Formula & Symmetry & Theory & Remark & Result \\
\hline
tetragonal γ-LiAlO₂ & - & PET-MAD-S 1.6 (machine-learned potential) & - & unit cell volume (Z = 4) 166.2 Å³ \\
cubic Mg₄Se₃S & P-43m, cubic & PET-OMat-S+D3(BJ) (machine-learned potential) & - & unit cell volume 199.4 Å³; number of formula units Z 1 \\
monoclinic Cu₂CdSiSeS₃ & Cm, monoclinic & DFT-HSE06 & - & unit cell volume 323.4 Å³; number of formula units Z 2 \\
HfZr2Fe6Al3 & Immm & DFT-r2SCAN & doubtful: the cells may be in different spin or electronic states, so their differences needn't come from the stated change & unit cell volume 356.1 Å³; number of formula units Z 2 \\